First-principles data

Formula, Symmetry, Theory, Volume of the conventional unit cell (hexagonal axes) [Å³], Number of formula units Z, Volume per atom [Å³]
Ni2PdPt, No. 166, r2SCAN, 316.2, 6, 13.18